Calculated properties

According to PBEsol+DMFT, ZrNbW2C2 (Pm) has a coefficient of the T-linear term in the electronic heat capacity of 6.072 mJ/(mol K²).
At the PBEsol+DMFT level, N2RuW (P3m1, trigonal) shows a coefficient of the T-linear term in the electronic heat capacity of 6.756 mJ/(mol K²).